## ZnV₅ (space group C2/m)
r2SCAN meta-GGA results
absorptive part of the interband relative permittivity at 3 eV: 23
absorptive part of the interband relative permittivity at 5 eV: 6.3

## Ga₃SrBa (space group Cmcm)
r2SCAN meta-GGA results
absorptive part of the interband relative permittivity at 0.5 eV: 38
absorptive part of the interband relative permittivity at 0.75 eV: 24
absorptive part of the interband relative permittivity at 1 eV: 20
absorptive part of the interband relative permittivity at 1.25 eV: 22
absorptive part of the interband relative permittivity at 1.5 eV: 20
absorptive part of the interband relative permittivity at 2 eV: 15

## Ga₂RhSr₆ (space group P-62m)
r2SCAN meta-GGA results
absorptive part of the interband relative permittivity at 3 eV: 6.2
absorptive part of the interband relative permittivity at 5 eV: 3.9

## Sc₅Si₂Sb₂ (space group Cmce)
r2SCAN meta-GGA results
absorptive part of the interband relative permittivity at 0.5 eV: 24
absorptive part of the interband relative permittivity at 0.75 eV: 21
absorptive part of the interband relative permittivity at 1 eV: 20
absorptive part of the interband relative permittivity at 1.25 eV: 17
absorptive part of the interband relative permittivity at 1.5 eV: 22
absorptive part of the interband relative permittivity at 2 eV: 15

## Rh₃PdTe₈ (space group C2/m)
r2SCAN+rVV10 results
absorptive part of the interband relative permittivity at 0.5 eV: 32
absorptive part of the interband relative permittivity at 0.75 eV: 32
absorptive part of the interband relative permittivity at 1 eV: 28
absorptive part of the interband relative permittivity at 1.25 eV: 24
absorptive part of the interband relative permittivity at 1.5 eV: 26
absorptive part of the interband relative permittivity at 2 eV: 22

## W₃Ta₅ (space group Cmmm)
r2SCAN meta-GGA results
absorptive part of the interband relative permittivity at 3 eV: 17
absorptive part of the interband relative permittivity at 5 eV: 17

## Ac2Au3Al4Sn (space group P-4m2)
r2SCAN meta-GGA results
absorptive part of the interband relative permittivity at 3 eV: 18
absorptive part of the interband relative permittivity at 5 eV: 6.0

## Al₂Ni₂La (space group P4/nmm)
r2SCAN meta-GGA results
absorptive part of the interband relative permittivity at 3 eV: 9.3
absorptive part of the interband relative permittivity at 5 eV: 7.2

## Ga₂Cu₃Sr (space group Cmcm)
r2SCAN meta-GGA results
absorptive part of the interband relative permittivity at 0.5 eV: 83
absorptive part of the interband relative permittivity at 0.75 eV: 41
absorptive part of the interband relative permittivity at 1 eV: 34
absorptive part of the interband relative permittivity at 1.25 eV: 28
absorptive part of the interband relative permittivity at 1.5 eV: 27
absorptive part of the interband relative permittivity at 2 eV: 16

## Al₅Cu₅Y₂ (space group Pmmm)
r2SCAN meta-GGA results
absorptive part of the interband relative permittivity at 3 eV: 18
absorptive part of the interband relative permittivity at 5 eV: 8.0

## Ta₉Ni₂Se₆ (space group P-62m)
r2SCAN meta-GGA results
absorptive part of the interband relative permittivity at 3 eV: 13
absorptive part of the interband relative permittivity at 5 eV: 11

## Ag₆PdCa₂ (space group C2/m)
r2SCAN meta-GGA results
absorptive part of the interband relative permittivity at 0.5 eV: 63
absorptive part of the interband relative permittivity at 0.75 eV: 57
absorptive part of the interband relative permittivity at 1 eV: 31
absorptive part of the interband relative permittivity at 1.25 eV: 20
absorptive part of the interband relative permittivity at 1.5 eV: 15
absorptive part of the interband relative permittivity at 2 eV: 6.5

## Al₁₀Rh₂Y (space group Cmcm)
r2SCAN meta-GGA results
absorptive part of the interband relative permittivity at 3 eV: 19
absorptive part of the interband relative permittivity at 5 eV: 9.1

## AuPt₂Mn (space group I4/mmm)
r2SCAN meta-GGA results
absorptive part of the interband relative permittivity at 3 eV: 13
absorptive part of the interband relative permittivity at 5 eV: 5.3

## BaRhPtGe2 (space group I-4m2)
r2SCAN meta-GGA results
absorptive part of the interband relative permittivity at 0.5 eV: 32
absorptive part of the interband relative permittivity at 0.75 eV: 29
absorptive part of the interband relative permittivity at 1 eV: 22
absorptive part of the interband relative permittivity at 1.25 eV: 19
absorptive part of the interband relative permittivity at 1.5 eV: 18
absorptive part of the interband relative permittivity at 2 eV: 14

## Pt₂Y₂Si₃ (space group Cmcm)
r2SCAN meta-GGA results
absorptive part of the interband relative permittivity at 3 eV: 15
absorptive part of the interband relative permittivity at 5 eV: 9.9

## Y2IrCuC (space group P4/mmm)
r2SCAN meta-GGA results
absorptive part of the interband relative permittivity at 0.5 eV: 26
absorptive part of the interband relative permittivity at 0.75 eV: 37
absorptive part of the interband relative permittivity at 1 eV: 24
absorptive part of the interband relative permittivity at 1.25 eV: 14
absorptive part of the interband relative permittivity at 1.5 eV: 14
absorptive part of the interband relative permittivity at 2 eV: 12

## AlAg₂Y₂ (space group Immm)
r2SCAN meta-GGA results
absorptive part of the interband relative permittivity at 3 eV: 4.9
absorptive part of the interband relative permittivity at 5 eV: 6.0

## CeB₂C (space group R-3m)
r2SCAN meta-GGA results
absorptive part of the interband relative permittivity at 3 eV: 8.7
absorptive part of the interband relative permittivity at 5 eV: 8.4

## PdCoTi₂ (space group P4/mmm)
r2SCAN meta-GGA results
absorptive part of the interband relative permittivity at 0.5 eV: 69
absorptive part of the interband relative permittivity at 0.75 eV: 50
absorptive part of the interband relative permittivity at 1 eV: 29
absorptive part of the interband relative permittivity at 1.25 eV: 22
absorptive part of the interband relative permittivity at 1.5 eV: 18
absorptive part of the interband relative permittivity at 2 eV: 11

## Sn₂Sc₆ON (space group Fm-3m)
r2SCAN meta-GGA results
absorptive part of the interband relative permittivity at 3 eV: 12
absorptive part of the interband relative permittivity at 5 eV: 7.6

## TaNb6Ge (space group R-3m)
r2SCAN meta-GGA results
absorptive part of the interband relative permittivity at 0.5 eV: 118
absorptive part of the interband relative permittivity at 0.75 eV: 81
absorptive part of the interband relative permittivity at 1 eV: 68
absorptive part of the interband relative permittivity at 1.25 eV: 48
absorptive part of the interband relative permittivity at 1.5 eV: 35
absorptive part of the interband relative permittivity at 2 eV: 23

## Ti₅BBi₃ (space group P6₃/mcm)
r2SCAN meta-GGA results
absorptive part of the interband relative permittivity at 0.5 eV: 75
absorptive part of the interband relative permittivity at 0.75 eV: 42
absorptive part of the interband relative permittivity at 1 eV: 31
absorptive part of the interband relative permittivity at 1.25 eV: 29
absorptive part of the interband relative permittivity at 1.5 eV: 25
absorptive part of the interband relative permittivity at 2 eV: 21

## YThPt6 (space group P4/mmm)
r2SCAN meta-GGA results
absorptive part of the interband relative permittivity at 3 eV: 20
absorptive part of the interband relative permittivity at 5 eV: 12

## SnGa₃Cu₄Ca₂ (space group P-4m2)
r2SCAN meta-GGA results
absorptive part of the interband relative permittivity at 3 eV: 5.7
absorptive part of the interband relative permittivity at 5 eV: 6.4

## AuMg₂Ge (space group P4/mmm)
r2SCAN meta-GGA results
absorptive part of the interband relative permittivity at 0.5 eV: 37
absorptive part of the interband relative permittivity at 0.75 eV: 16
absorptive part of the interband relative permittivity at 1 eV: 18
absorptive part of the interband relative permittivity at 1.25 eV: 30
absorptive part of the interband relative permittivity at 1.5 eV: 23
absorptive part of the interband relative permittivity at 2 eV: 7.9

## Ga₄Cu₆La (space group P-6m2)
r2SCAN meta-GGA results
absorptive part of the interband relative permittivity at 0.5 eV: 113
absorptive part of the interband relative permittivity at 0.75 eV: 56
absorptive part of the interband relative permittivity at 1 eV: 40
absorptive part of the interband relative permittivity at 1.25 eV: 33
absorptive part of the interband relative permittivity at 1.5 eV: 27
absorptive part of the interband relative permittivity at 2 eV: 14

## Ga₃Rh₄Ge (space group P4/mmm)
r2SCAN meta-GGA results
absorptive part of the interband relative permittivity at 3 eV: 13
absorptive part of the interband relative permittivity at 5 eV: 5.5

## Zn₃IrSr₄ (space group Pmm2)
r2SCAN meta-GGA results
absorptive part of the interband relative permittivity at 0.5 eV: 65
absorptive part of the interband relative permittivity at 0.75 eV: 38
absorptive part of the interband relative permittivity at 1 eV: 31
absorptive part of the interband relative permittivity at 1.25 eV: 20
absorptive part of the interband relative permittivity at 1.5 eV: 13
absorptive part of the interband relative permittivity at 2 eV: 11

## Pt₈Sr₂P (space group Amm2)
r2SCAN meta-GGA results
absorptive part of the interband relative permittivity at 0.5 eV: 79
absorptive part of the interband relative permittivity at 0.75 eV: 48
absorptive part of the interband relative permittivity at 1 eV: 43
absorptive part of the interband relative permittivity at 1.25 eV: 37
absorptive part of the interband relative permittivity at 1.5 eV: 29
absorptive part of the interband relative permittivity at 2 eV: 23

## titanium monoboride (space group Pnma)
r2SCAN meta-GGA results
absorptive part of the interband relative permittivity at 0.5 eV: 29
absorptive part of the interband relative permittivity at 0.75 eV: 16
absorptive part of the interband relative permittivity at 1 eV: 11
absorptive part of the interband relative permittivity at 1.25 eV: 12
absorptive part of the interband relative permittivity at 1.5 eV: 15
absorptive part of the interband relative permittivity at 2 eV: 18

## Au₂AgY (space group Pmmn)
r2SCAN meta-GGA results
absorptive part of the interband relative permittivity at 3 eV: 5.3
absorptive part of the interband relative permittivity at 5 eV: 7.2